Simulation summary

[r2SCAN] dihafnium silicide (Hf2Si) (space group I4/mcm): density = 11.50 g/cm³, energy above competing phases = -75 meV/atom, cohesive energy = 6.59 eV/atom, states at Fermi level = 0.38 per eV per atom [measured: density = 11.49 g/cm³ (Al2Cu type)]
[r2SCAN] CuBe2GaSe4 (space group I-42m): formation energy = -0.73 eV/atom
[r2SCAN] Ba3RuO6 (space group P21/c): magnetic moment = 0.00 μB/atom
[r²SCAN+SOC] LuRhF6 (space group R-3) (remark: doubtful): hole mass (harmonic mean over directions) = 5.444 m_e